First-principles data

Formula	Space group	Method	Result
Ag2Ca3Ga	P4/mmm, #123	MACE-MPA-0 (machine-learned potential)	conventional cell volume 152.8 Å³; number of formula units Z 1; volume per atom 25.46 Å³
CoPt2Te4	P3m1, #156	r2SCAN+rVV10	volume of the unit cell 1776 Å³; number of formula units Z 11